Ti6InGa (No. 200) was studied in r2SCAN, where its states at the Fermi level per eV per atom of its element (Ti 3d) equals 1.23, its states at the Fermi level per eV per atom of its element (In 5s) equals 0.017, its states at the Fermi level per eV per atom of its element (In 5p) equals 0.30, its states at the Fermi level per eV per atom of its element (Ga 4s) equals 0.018 and its states at the Fermi level per eV per atom of its element (Ga 4p) equals 0.28. Within r2SCAN, ScPd5Te (No. 123) is found to have a states at the Fermi level per eV per atom of its element (Sc 3d) of 0.37, a states at the Fermi level per eV per atom of its element (Pd 4d) of 0.31, a states at the Fermi level per eV per atom of its element (Te 5s) of 0.15 and a states at the Fermi level per eV per atom of its element (Te 5p) of 0.63. Sr6IrIn2 (No. 14) was studied in r2SCAN, where its states at the Fermi level per eV per atom of its element (Sr 4d) equals 0.35, its states at the Fermi level per eV per atom of its element (Ir 5d) equals 0.18, its states at the Fermi level per eV per atom of its element (In 5s) equals 0.017 and its states at the Fermi level per eV per atom of its element (In 5p) equals 0.98. Sr3Sc2HfAs6 (No. 12) was studied in r2SCAN+rVV10, where its states at the Fermi level per eV per atom of its element (Sr 4d) equals 0.21, its states at the Fermi level per eV per atom of its element (Sc 3d) equals 0.17, its states at the Fermi level per eV per atom of its element (Hf 5d) equals 0.15, its states at the Fermi level per eV per atom of its element (As 4s) equals 0.006 and its states at the Fermi level per eV per atom of its element (As 4p) equals 0.59.